Calculated properties

ThN (111)/CoSi$_2$ (111) stack; r2SCAN+rVV10; work per unit area to separate the interface into two free surfaces 4.68 J m⁻²; minimum distance across the interface d$_{min}$ 2.95 Å; contact potential difference Φ(ThN) − Φ(CoSi$_2$) -1.50 eV
Zn (0001) on top of baddeleyite-structured ZrO$_2$ (111); r2SCAN+rVV10 (remark: this method failed a lab check: a work of adhesion's change between two substrates); reversible work per unit area to separate the interface into two free surfaces 0.56 J m⁻²; work of adhesion (capped at twice the metal surface energy) 0.56 J m⁻²
ZnSb (001)/Sb$_2$Te$_3$ (0001) stack; r2SCAN+rVV10; work per unit area to separate the interface into two free surfaces 0.23 J m⁻²; minimum distance across the interface d$_{min}$ 2.80 Å
P4/mmm TiAlN2(001) [rock salt (100)] on Fm-3m Co2MnSn(100); r2SCAN+rVV10; work per unit area to separate the interface into two free surfaces 5.42 J m⁻²; minimum distance across the interface d$_{min}$ 1.94 Å; contact potential difference Φ(TiAlN$_2$) − Φ(Co$_2$MnSn) -2.61 eV
V$_5$Si$_3$ (101)/PbSb$_2$O$_6$ (11$\bar{2}$0) stack; r2SCAN+rVV10 (remark: this method failed a lab check: work of separation); work per unit area to separate the interface into two free surfaces 3.31 J m⁻²
hexagonal CdSe (11$\bar{2}$0)/MgAl$_2$Se$_4$ (0001) stack; r2SCAN+rVV10; work per unit area to separate the interface into two free surfaces 0.19 J m⁻²; minimum distance across the interface d$_{min}$ 3.64 Å; interface dipole potential step ΔV 0.22 eV
Ba$_2$ZnSb$_2$ (110)/CuScS$_2$ (11$\bar{2}$0) stack; r2SCAN+rVV10; work per unit area to separate the interface into two free surfaces 0.78 J m⁻²; minimum distance across the interface d$_{min}$ 2.63 Å; interface dipole potential step ΔV -1.44 eV
RbLuO$_2$ (0001)/CuInSe$_2$ (101) stack; r2SCAN+rVV10; work per unit area to separate the interface into two free surfaces 0.402 J m⁻²; minimum distance across the interface d$_{min}$ 3.49 Å; interface dipole potential step ΔV -3.62 eV